Computed values

According to r²SCAN, amorphous Al54Y24Si22 oxide (remark: a learned potential made the glass) has a static relative permittivity εr of 9.263.

According to r²SCAN, melt-quenched amorphous Hf0.8La0.2O1.9 (remark: a learned potential made the glass) has a static relative permittivity εr of 21.201.

At the r²SCAN level, melt-quenched amorphous Hf0.72La0.2Al0.08O1.86 (remark: a learned potential made the glass) shows a static relative permittivity εr of 18.282.

According to r²SCAN, amorphous Zn56Ga24In10Sn10 oxide (remark: a learned potential made the glass) has a static relative permittivity εr of 14.112.

At the r²SCAN level, melt-quenched amorphous Sn0.4Ga0.27In0.24Zn0.09O1.655 (remark: a learned potential made the glass) shows a static relative permittivity εr of 14.155.

According to r²SCAN, melt-quenched amorphous Al0.52Si0.34Mg0.14O1.6 (remark: a learned potential made the glass) has a static relative permittivity εr of 6.911.

According to r²SCAN, melt-quenched amorphous In0.64Sn0.31Zn0.05O1.63 (remark: a learned potential made the glass) has a static relative permittivity εr of 18.770.

According to r²SCAN, melt-quenched amorphous B-H-C-N (27 at.% H, 23 at.% C and 10 at.% N, balance B, ρ = 1.783 g/cm³) (remark: a learned potential made the glass) has a static relative permittivity εr of 7.143.